DFT results

We ran r²SCAN on CeCu2In (Fm-3m) and found that its Im ε_inter at ħω = 3 eV is 11 and its Im ε_inter at ħω = 5 eV is 9.8. We ran r²SCAN on Ca2Zn4GeSi3 (P-4m2) and found that its Im ε_inter at ħω = 0.5 eV is 36, its Im ε_inter at ħω = 0.75 eV is 27, its Im ε_inter at ħω = 1 eV is 13, its Im ε_inter at ħω = 1.25 eV is 8.7, its Im ε_inter at ħω = 1.5 eV is 7.4 and its Im ε_inter at ħω = 2 eV is 18. When vanadium-gallium (P4/mmm) is calculated with r²SCAN, the Im ε_inter at ħω = 0.5 eV is 53, the Im ε_inter at ħω = 0.75 eV is 41, the Im ε_inter at ħω = 1 eV is 35, the Im ε_inter at ħω = 1.25 eV is 33, the Im ε_inter at ħω = 1.5 eV is 32 and the Im ε_inter at ħω = 2 eV is 28. When Gd3CCl3 (I4132) is calculated with r²SCAN, the Im ε_inter at ħω = 0.5 eV is 14, the Im ε_inter at ħω = 0.75 eV is 14, the Im ε_inter at ħω = 1 eV is 19, the Im ε_inter at ħω = 1.25 eV is 11, the Im ε_inter at ħω = 1.5 eV is 7.2 and the Im ε_inter at ħω = 2 eV is 3.8. We ran r²SCAN on Ta2Nb3Al (Cmmm) and found that its Im ε_inter at ħω = 3 eV is 13 and its Im ε_inter at ħω = 5 eV is 15. We ran r²SCAN on Cu2ZrTeSeS (C2/m) and found that its Im ε_inter at ħω = 3 eV is 9.4 and its Im ε_inter at ħω = 5 eV is 8.4. We ran r²SCAN on AgAu8Zn6 (R-3) and found that its Im ε_inter at ħω = 0.5 eV is 117, its Im ε_inter at ħω = 0.75 eV is 78, its Im ε_inter at ħω = 1 eV is 56, its Im ε_inter at ħω = 1.25 eV is 43, its Im ε_inter at ħω = 1.5 eV is 29 and its Im ε_inter at ħω = 2 eV is 13. When SrMgPt2Ge2 (P-3m1) is calculated with r²SCAN, the Im ε_inter at ħω = 3 eV is 10 and the Im ε_inter at ħω = 5 eV is 6.0. We ran r²SCAN on LaPd4Ag2 (I4/mmm) and found that its Im ε_inter at ħω = 0.5 eV is 54, its Im ε_inter at ħω = 0.75 eV is 35, its Im ε_inter at ħω = 1 eV is 36, its Im ε_inter at ħω = 1.25 eV is 31, its Im ε_inter at ħω = 1.5 eV is 20 and its Im ε_inter at ħω = 2 eV is 17. We ran r²SCAN on YZn2In (Pmma) and found that its Im ε_inter at ħω = 3 eV is 15 and its Im ε_inter at ħω = 5 eV is 7.0. We ran r²SCAN on ZrCd3 (Pm-3m) and found that its Im ε_inter at ħω = 3 eV is 10 and its Im ε_inter at ħω = 5 eV is 12. When ZrInBi (P4/nmm) is calculated with r²SCAN+rVV10, the Im ε_inter at ħω = 0.5 eV is 20, the Im ε_inter at ħω = 0.75 eV is 26, the Im ε_inter at ħω = 1 eV is 34, the Im ε_inter at ħω = 1.25 eV is 39, the Im ε_inter at ħω = 1.5 eV is 38 and the Im ε_inter at ħω = 2 eV is 32. When RhIr (C2/m) is calculated with r²SCAN, the Im ε_inter at ħω = 0.5 eV is 143, the Im ε_inter at ħω = 0.75 eV is 80, the Im ε_inter at ħω = 1 eV is 62, the Im ε_inter at ħω = 1.25 eV is 49, the Im ε_inter at ħω = 1.5 eV is 39 and the Im ε_inter at ħω = 2 eV is 39. We ran r²SCAN+rVV10 on WSe2 (C2/m) and found that its Im ε_inter at ħω = 3 eV is 8.0 and its Im ε_inter at ħω = 5 eV is 12. We ran r²SCAN on BaSrAuGa (Amm2) and found that its Im ε_inter at ħω = 0.5 eV is 42, its Im ε_inter at ħω = 0.75 eV is 28, its Im ε_inter at ħω = 1 eV is 18, its Im ε_inter at ħω = 1.25 eV is 16, its Im ε_inter at ħω = 1.5 eV is 17 and its Im ε_inter at ħω = 2 eV is 9.0. When ScRu2B3 (Cmcm) is calculated with r²SCAN, the Im ε_inter at ħω = 3 eV is 24 and the Im ε_inter at ħω = 5 eV is 10.